Ruddlesden-Popper Ba<sub>3</sub>Zr<sub>2</sub>S<sub>7</sub> in P4<sub>2</sub>/mnm; rVV10; conventional cell volume 1306 Å³; number of atoms in the cell 48; volume per atom 27.21 Å³
LuBrI<sub>2</sub> in P2<sub>1</sub>/m; r2SCAN+D3(BJ); cell volume V 294.6 Å³; number of atoms in the cell 8; volume per atom 36.83 Å³
tantalum(II) oxide in P4/nmm; LDA; cell volume (Z = 2) 44.10 Å³; volume per atom 11.03 Å³
Hf<sub>2</sub>PdNi<sub>3</sub>Al<sub>2</sub> in P3m1; GGA-PBEsol; unit cell volume 117.6 Å³; number of atoms in the cell 8
nitratine (nitrate of soda) in R-3c; LAK; volume of the conventional unit cell (hexagonal axes, Z = 6) 349.2 Å³
CaY<sub>2</sub>InO in P4/mmm; SevenNet-0 (machine-learned potential); volume of the unit cell (Z = 1) 109.7 Å³; volume per atom 21.95 Å³
Al<sub>2</sub>Ga<sub>4</sub>P<sub>3</sub>As<sub>3</sub> in P1; GGA-PBEsol; cell volume V (Z = 1) 257.3 Å³
Ta<sub>2</sub>NbRu in P4/mmm; OFR2; conventional cell volume 65.72 Å³; number of atoms in the cell 4
Ta<sub>2</sub>CrSi<sub>6</sub> in C222; PET-OMat-S (machine-learned potential); unit-cell volume 249.3 Å³; number of formula units Z 2
Y<sub>4</sub>GaN<sub>5</sub> in Cmc2<sub>1</sub>; r²SCAN; conventional cell volume (40 atoms) 567.2 Å³
Bi<sub>3</sub>AsSe<sub>2</sub> in C2/c; GGA-PBEsol; unit-cell volume (Z = 4) 646.3 Å³
epsilon1-tricopper germanide in Pmmn; SevenNet-0 (machine-learned potential); volume of the conventional unit cell 102.4 Å³; number of atoms in the cell 8
Ga<sub>3</sub>BN<sub>3</sub>As in P3m1; GGA-PBEsol; unit cell volume 100.4 Å³; number of atoms in the cell 8; volume per atom 12.55 Å³
Co<sub>9</sub>Pt<sub>2</sub>Pd in P4/mmm; LDA; volume of the unit cell 135.7 Å³; number of atoms in the cell 12; volume per atom 11.31 Å³
K<sub>2</sub>Pd in P6/mmm; rMS-RPBEl; volume of the unit cell (3 atoms) 99.62 Å³; volume per atom 33.21 Å³
CaZr2Ni2 in I4/mmm; PET-OMat-S (machine-learned potential); conventional cell volume 205.4 Å³; number of formula units Z 2
chalcopyrite AISe in I-42d; optPBE-vdW; volume of the unit cell 469.9 Å³; number of atoms in the cell 16; volume per atom 29.37 Å³
Al<sub>5</sub>P<sub>4</sub>Sb in I-4; HSE; cell volume 440.1 Å³; number of formula units Z 2
Ce<sub>5</sub>Hf<sub>2</sub>O<sub>12</sub> in C2/m; r2SCAN+U; unit cell volume (38 atoms) 577.2 Å³; volume per atom 15.19 Å³
zirconium monosulfide in P4/nmm; LDA; unit cell volume 68.08 Å³; number of formula units Z 2
barium cuprate in P4<sub>2</sub>/mmc; r2SCAN+U; unit-cell volume 120.7 Å³; number of formula units Z 2
Cu2ZnSnS4 in Pmn21; r²SCAN; unit cell volume (Z = 2) 317.1 Å³
Ca2Ag2SeTeF2 in P4mm; vdW-DF3-opt2; cell volume V 153.5 Å³; number of formula units Z 1
CrMoF7 in P21/c; r2SCAN+U+rVV10; volume of the unit cell (36 atoms) 444.2 Å³
Cs2SrCaCl6 in Fm-3m; PET-MAD-S 1.6+D3(BJ) (machine-learned potential); unit cell volume 1331 Å³; number of atoms in the cell 40
Hg<sub>4</sub>S<sub>2</sub>SeTe in Pmmm; PET-OMAD-S (machine-learned potential); unit cell volume 181.7 Å³; number of atoms in the cell 8
Ti2CAs in R-3m; PET-OMAD-S (machine-learned potential) (remark: doubtful: it relaxed to a cell whose proportions differ from the given one's by over 8%); cell volume V (hexagonal axes) 157.3 Å³; number of formula units Z 3; volume per atom 13.11 Å³
cadmium dibromide in Fm-3m; MS-B86bl; unit cell volume 347.9 Å³; number of formula units Z 4
Sr<sub>2</sub>CoO<sub>3</sub> in Immm; r²SCAN; cell volume V 172.3 Å³; number of atoms in the cell 12
LiHg2InTe4 in I-4; r2SCAN+rVV10; unit cell volume 536.8 Å³; number of formula units Z 2
Pt2CoNi4Al7 in Pm; SevenNet-l3i5 (machine-learned potential) (remark: doubtful: it relaxed to a cell whose proportions differ from the given one's by over 8%); unit cell volume 179.6 Å³; number of atoms in the cell 14; volume per atom 12.83 Å³
BaMgSn in P4/nmm; r²SCAN; unit-cell volume 199.3 Å³; number of atoms in the cell 6; volume per atom 33.22 Å³